formula; symmetry; system; theory; result
In1 Ni6 Ta1; P4/mmm; -; r2SCAN meta-GGA; "D_calc 10.97 g cm⁻³; signed distance to the hull of all other phases (positive above) -13 meV per atom; atomisation energy per atom 5.02 eV per atom; D(EF) 0.13 per eV per atom"
KZr3C2O2; R-3m; -; DFT (PBEsol); atomic volume 13.4 Å^3/atom
Ge2 Se3 Zn1; R3m; -; HSE06 hybrid DFT; theoretical electronic band gap 1.36 eV
As1 Cr1 O4; P21/c; -; r2SCAN+U+rVV10; "D_calc 5.58 g cm⁻³; signed distance to the hull of all other phases (positive above) -71 meV per atom"
K1 O6 Ru3; P-1; -; r2SCAN+rVV10; "maximum local magnetic moment 0.34 μ_B; net magnetization 0.00 T; spin polarization ratio at the Fermi energy (absolute value) 0.0 %"
Ni4Sn7As6; R-3; -; r2SCAN meta-GGA; atomic volume 20.0 Å^3/atom
As2 Cs2 Sn1; Ibam; -; r2SCAN+rVV10; "D_calc 4.52 g cm⁻³; signed distance to the hull of all other phases (positive above) -42 meV per atom; atomisation energy per atom 2.83 eV per atom"
C2 Nb1 Ti1; R-3m; on the lattice of TiCrC2; MS2; theoretical electronic band gap 0.00 eV
simple cubic Bi; Pm-3m; -; r2SCAN meta-GGA; E_form 0.07 eV per atom
hcp Ag; P63/mmc; +2% uniaxial strain along [1-100]; CHGNet 0.3.0 (machine-learned potential); softest optical mode frequency at q = 0 (negative if unstable) 47.35 cm-1
C2 Mo1 Si1; R3m; -; DFT (PBEsol); softest optical mode frequency at q = 0 (negative if unstable) 135.5 cm-1
TbPd2AgIn2; P-3m1; -; DFT (PBE); "shear modulus of elasticity 25.7 GPa; Young's modulus 70 GPa"
TiMnPd2; I4/mmm; -; r2SCAN meta-GGA; "maximum local magnetic moment 4.03 μ_B; net magnetization 0.00 T; spin polarization ratio at the Fermi energy (absolute value) 0.0 %; energy of the lowest non-ferromagnetic order relative to the ferromagnetic state -28 meV per magnetic atom"
Ga2 Sr1; P6/mmm; -; MACE-MPA-0 (machine-learned potential); E_form -0.51 eV per atom
Ga1 Ge2 Y3; Cmcm; -; DFT (PBE); net magnetization 0.00 Bohr magnetons per atom
Ag1 B1 Se4 Tl2; P-1; -; DFT (PBEsol); atomic volume 24.8 Å^3/atom